First-principles data

formula & space group & functional & result \\
\hline
AgIrO2 & R-3m & r2SCAN meta-GGA & cell volume V (hexagonal axes, 12 atoms) 159.6 Å³ \\
Mo15S19 & P6_3/m & r2SCAN meta-GGA & cell volume V 1416 Å³; number of atoms in the cell 68 \\
Nb2C & P-3m1 & mBEEF & cell volume V 41.58 Å³; number of atoms in the cell 3 \\
La3Pd4Sb4 & Immm & r2SCAN meta-GGA & cell volume V 542.5 Å³; number of atoms in the cell 22 \\